{"compound": "GaAlNSb", "space_group": "Pmc2₁, #26", "method": "BEEF-vdW", "density of states within about 0.4 eV of the Fermi level [states/eV per atom]": 0.198}
{"compound": "Mg4NiPtS8", "space_group": "C2/m", "system": "+0.8% uniaxial strain along [100]", "method": "LDA", "computed band gap [eV]": 0.0}
{"compound": "C₁₃H₁₉NO", "space_group": "Cc, #9", "method": "r2SCAN+rVV10", "energy above hull [meV/atom]": 133, "cohesive energy [eV/atom]": 4.62, "density [g/cm³]": 1.24}
{"compound": "HfCo2Si2", "space_group": "I4/mmm", "method": "r²SCAN", "root-mean-square Fermi velocity [10⁵ m/s]": 5.04, "plasma frequency along a [eV]": 3.78, "plasma frequency along b [eV]": 3.78, "plasma frequency along c [eV]": 5.68}
{"compound": "Bi substituting for Ge or Si at the CoSi₂(001)/Si₀.₅Ge₀.₅(001) interface", "system": "1.62×10¹⁴/cm²", "method": "HSE06", "remark": "a lone dopant may differ; an idealized interface; the same calculation in r2SCAN failed its lab check", "electron barrier [eV]": 0.44, "hole barrier [eV]": 0.49}
{"compound": "Co₂Si(001) [Pnma]/ZrW₂(111) [Fd-3m] junction", "method": "r2SCAN+rVV10", "work of separation [J/m²]": 5.74, "shortest distance across [Å]": 2.39, "contact potential [eV]": -0.36}
{"compound": "ErHBrCl", "space_group": "P-3m1, #164", "method": "r2SCAN+rVV10", "remark": "4f levels left out", "energy above hull [meV/atom]": 2, "density [g/cm³]": 5.87}
{"compound": "BaTm₂Se₄", "space_group": "Pnma, #62", "method": "r2SCAN+rVV10", "remark": "4f levels left out", "computed least direct gap [eV]": 1.68}
{"compound": "YCoC", "space_group": "Cmcm", "method": "r²SCAN", "bulk modulus [GPa]": 118}
{"compound": "F-43m CuCl(110) on I-42d CuGaSe2(110)", "method": "HSE06", "remark": "this method missed its lab check", "valence offset (film less substrate) [eV]": -0.25, "conduction offset (film less substrate) [eV]": 0.73}
{"compound": "Y₂Si₉B₃₆C", "space_group": "Cm, #8", "method": "r²SCAN", "elastic constant (C44) [GPa]": 170, "elastic constant (C55) [GPa]": 173, "elastic constant (C66) [GPa]": 120, "elastic constant (C15) [GPa]": 2.2, "elastic constant (C25) [GPa]": -3.6, "elastic constant (C35) [GPa]": 26.8}
{"compound": "U₂RuGa₈", "space_group": "P4/mmm, #123", "system": "uniaxial [001] strain of +1.6%", "method": "GGA-PBEsol", "remark": "not the ground state; doubtful", "magnetic moment [μB/atom]": 0.3}
{"compound": "HgSbAs", "space_group": "P3m1", "method": "r2SCAN+rVV10", "plasma frequency [eV]": 5.32, "rms Fermi velocity [×10⁵ m/s]": 10.2, "resistivity times mean free path [×10⁻¹⁶ Ω m²]": 18.9, "lowest plasma frequency [eV]": 5.06, "highest plasma frequency [eV]": 5.81, "resistivity times mean free path along best axis [×10⁻¹⁶ Ω m²]": 16.3}
{"compound": "Ag₂Mg₂SeO₆", "space_group": "C2/m, #12", "method": "r²SCAN", "electron effective mass [m_e]": 0.55}
{"compound": "VMoAu", "space_group": "C2/m", "method": "r²SCAN", "states at Fermi level with spin-orbit coupling [per eV per atom]": 0.54}
{"compound": "Co₄Sb₉As₃", "space_group": "R-3, #148", "method": "r2SCAN+rVV10", "density [g/cm³]": 7.54, "energy above competing phases [meV/atom]": 28, "cohesive energy [eV/atom]": 3.56}